According to DFT-r2SCAN, iridium-193 Mössbauer spectra of orthorhombic IrRh₅Mg₆ (Immm, no. 71) has an Ir isomer shift relative to Ir metal of -0.17 mm/s.